DFT results

SrBi5O9 in P1, #1
functional: r²SCAN+rVV10
stiffness matrix element C45: 5.2 GPa
stiffness matrix element C46: -2.5 GPa
stiffness matrix element C56: 8.7 GPa

In5GaSb6(100) surface in C2, #5, 20.5 Å film
functional: DFT-r2SCAN
surface ionisation energy: 4.7 eV

CdZn2Se3 in P3m1, #156, at 1.5 GPa
functional: PET-OMAD-S (machine-learned potential)
softest optical mode frequency at q = 0 (negative if unstable): 35.47 cm-1

NdGdO3 in Pna21, #33
functional: DFT-r2SCAN
bulk modulus B: 142 GPa